Task: estimate the r2SCAN+rVV10 result for SrGaSb [Pnma].
Answer: reflectance (450 nm) 48 %, reflectance (550 nm) 47 %, reflectance (633 nm) 44 % and reflectance (650 nm) 44 %

Task: estimate the r2SCAN+U result for Ba2YNi3O7 [Pmmm].
Answer: theoretical band gap 0.0 eV

Q: What does HSE06 give for KHgRuCl6 [P312]?
A: The theoretical band gap is 1.9 eV.

Q: What does r²SCAN give for UPt3B [P4mm] (remark: the magnetic order is undecided)?
A: The largest atomic moment is 2.07 μB, the magnetisation is 0.35 T and the size of the spin polarisation at Fermi level is 14 %.

Q: What does r²SCAN give for Rh2AuGe [P4/mmm]?
A: The density is 13.26 g/cm³, the mean distance to the nearest neighbour is 2.685 Å, the lattice constant a is 4.447 Å, the lattice constant c is 3.010 Å and the mean distance from the Au site to its 8 nearest neighbours is 2.685 Å.

Task: estimate the r²SCAN result for a neutral niobium vacancy defect in NbZn16 [Cmcm] (under niobium-rich conditions).
Answer: unrelaxed formation energy 2.25 eV and change of net moment 0.0 μB

Q: What does r2SCAN+rVV10 give for BaAg2HfS4 [I222]?
A: The quadrupole coupling size (S) is 9.12 MHz and the highest NQR line (S) is 4.57 MHz.

Task: estimate the r2SCAN+rVV10 result for K2Pb3Br8 [C2/m].
Answer: theoretical least direct gap with spin-orbit coupling 2.99 eV